| formula | symmetry | system | method | remark | magnetic moment per atom [μB per atom] |
|---|---|---|---|---|---|
| Hf<sub>3</sub>Nb<sub>2</sub>B<sub>6</sub> | Cmmm | - | r²SCAN | - | 0.00 |
| NaBa<sub>2</sub>O | Cmme | - | GGA-PBEsol | - | 0.00 |
| alpha-MnMoO<sub>4</sub> | - | - | PBE+D3 | D3 may have made this false; in its own antiferromagnetic order | 0.00 |
| (100) CaMnSb<sub>2</sub> surface | P4/nmm | 4.3 Å film | HISS | not the ground state | 1.22 |
| Sr<sub>3</sub>VSb<sub>3</sub> | Pnma | - | r²SCAN | - | 0.00 |
| HgAl2GeAs4 | I-42m | - | r²SCAN | - | 0.00 |
| CeTaN<sub>2</sub>S | P4mm | - | r²SCAN | - | 0.00 |
| CrSn2 | P6222 | - | r²SCAN | not the ground state | 1.28 |
| Cs<sub>2</sub>Rb<sub>2</sub>PtO<sub>4</sub> | C2/m | - | r²SCAN | - | 0.00 |
| Pb2ZnNpO8 | Cmmm | - | r²SCAN | - | 0.00 |
| Ti2Nb | P-3m1 | - | r2SCAN+rVV10 | - | 0.00 |
| Ti<sub>3</sub>NbMo | C2/m | - | r²SCAN | - | 0.00 |
| CsMgNpTe<sub>3</sub> | Cmcm | - | r2SCAN+rVV10 | - | 0.67 |
| LiPt<sub>7</sub> | Fm-3m | - | r²SCAN | - | 0.00 |
| PuPt<sub>2</sub> | Fd-3m | - | optB86b-vdW+SOC | - | 1.57 |
| TlBa<sub>2</sub>LaTi<sub>4</sub>O<sub>12</sub> | Amm2 | - | r²SCAN | - | 0.00 |